Calculated properties

Calculations on SrPdSb2 (strontium palladium antimonide) (Cmcm) with r2SCAN+rVV10 yield a ⟨V_Bader⟩(Sr) of 20.5 Å³, a ⟨V_Bader⟩(Pd) of 22.7 Å³ and a ⟨V_Bader⟩(Sb) of 31.6 Å³. With r2SCAN+rVV10, we obtain for Rb2BaNp2S7 (rubidium barium neptunium sulfide) (I4/mmm) a ⟨V_Bader⟩(Rb) of 29.5 Å³, a ⟨V_Bader⟩(Ba) of 28.0 Å³, a ⟨V_Bader⟩(Np) of 17.7 Å³ and a ⟨V_Bader⟩(S) of 32.5 Å³.